{"compound": "SnPd3O5", "space_group": "No. 15", "method": "r2SCAN+rVV10", "magnetic moment [μB/formula unit]": 0.00}
{"compound": "Sn2ZnCuO6", "space_group": "No. 146", "method": "PBEsol+D3(BJ)", "remark": "another spin order may be lower", "magnetic moment [μB/formula unit]": 1.00}
{"compound": "AlInMgO4", "space_group": "No. 10", "method": "r2SCAN+rVV10", "magnetic moment [μB/formula unit]": 0.00}
{"compound": "Ta2LaCsO7", "space_group": "No. 26", "method": "DFT-HSE06", "magnetic moment [μB/formula unit]": 0.00}
{"compound": "Th2YGeSi4", "space_group": "No. 38", "method": "DFT-r2SCAN", "magnetic moment [μB/formula unit]": 0.00}
{"compound": "Zn3Ni8La", "space_group": "No. 141", "method": "DFT-PBE", "magnetic moment [μB/formula unit]": 0.01}
{"compound": "Pt7Si2Bi", "space_group": "I4/mmm", "method": "DFT-r2SCAN", "magnetic moment [μB/formula unit]": 0.00}
{"compound": "ReRbCl6", "space_group": "No. 148", "method": "optB88-vdW", "magnetic moment [μB/formula unit]": 2.0}
{"compound": "BeZnSe2", "space_group": "No. 122", "method": "DFT-HSE06", "magnetic moment [μB/formula unit]": 0.00}
{"compound": "Ca2BN2(N3)", "space_group": "C2/m", "method": "DFT-HSE06", "magnetic moment [μB/formula unit]": 0.00}
{"compound": "hexagonal Na3P", "method": "DFT-r2SCAN", "magnetic moment [μB/formula unit]": 0.00}
{"compound": "GaCoCr2", "space_group": "No. 225", "method": "DFT-r2SCAN", "remark": "another spin order may be lower", "magnetic moment [μB/formula unit]": 7.13}